compound	symmetry	system	functional	result
Cs4(SH)2Se	I4/mmm, No. 139	-	r2SCAN+rVV10	E_hull 29 meV atom⁻¹; cohesion energy 2.91 eV per atom; mass density 3.74 g/cc
RuPt2Sn4	R-3m, No. 166	99Ru nuclear gamma resonance (NGR) spectrum	DFT (r2SCAN)	Ru IS vs. Ru metal -0.53 mm/s; nuclear quadrupole coupling constant of ruthenium -0.62 mm/s; EFG V_zz (Ru) -8.02 ×10²¹ V/m²; EFG asymmetry parameter η at the Ru site 0.00
Fe3TiSn2(PO4)6	R3	-	r2SCAN+U	size of the spin moment per iron atom with spin-orbit interaction included 4.01 Bohr magnetons
MgCuInTe3	Cm, No. 8	-	hybrid DFT (HSE06)	Debye temperature from elastic constants 195.9 K
Ti3Co2IrAl6	Cmmm	-	MS0	D(E) averaged from about 0.4 eV below to about 0.4 eV above E_F 0.581 states/eV per atom; TiCoAl2–TiIrAl2 mixing energy (P4/mmm endmembers as reference) -5.144 meV atom⁻¹
In4SnSb	P4mm, No. 99	-	DFT (r2SCAN)	lowest optical phonon frequency at Γ (imaginary shown as negative) -35.10 cm⁻¹
KTlBe2F8	C2/m	-	DFT (r2SCAN)	Be–F nearest-neighbor distance 1.47 Å; Tl–F nearest-neighbor distance 2.16 Å; K–F nearest-neighbor distance 2.68 Å
CdHfPd2	Fm-3m	-	PBEsol+DMFT	largest screened d-shell local moment in the paramagnetic phase 0.013 Bohr magnetons; largest instantaneous d-electron local moment 0.726 Bohr magnetons; m*/m_band 1.008